Simulation summary

## Cd₂ZnTe₂Se (Cmc2₁), Li(Zn), at the defect's most favorable μ limit
r2SCAN+rVV10 with HSE06 band edges results
energy of formation for net charge 0 with the electron chemical potential at the VBM: 0.88 eV
energy of formation for net charge -1 with the electron chemical potential at the VBM: 0.94 eV

## Cu₂ZnSnS₂Te₂ (Fmm2)
DFT (r2SCAN) results
enthalpy of formation: -0.38 eV/atom

## I4/m Nb5Se4(100) on I-42d CuGaS2(103)
r2SCAN+rVV10 results
remark: this method failed a lab check: work of separation
work of separation: 0.721 J/m^2

## NaTbO₂ (I4₁/amd)
rev-vdW-DF2 results
crystal density: 6.43 g/cm^3
energy relative to competing phases: -111 meV/atom

## Na6IrO6(O2) (P-1)
DFT (r2SCAN) results
enthalpy of formation: -1.29 eV/atom

## NaLi₂PdCl₆ (P1)
DFT (r2SCAN) results
average partial charge on sodium by Bader partitioning: 0.88 e
average partial charge on lithium by Bader partitioning: 0.92 e
average partial charge on palladium by Bader partitioning: 0.98 e
average partial charge on chlorine by Bader partitioning: -0.62 e

## amorphous Mo47N33W20
DFT (r2SCAN) results
remark: a learned potential made the glass
volumetric mass density: 11.1 g/cm^3

## C2F4 (P21/c)
r2SCAN+rVV10 results
mean atomic volume: 11.7 A^3/atom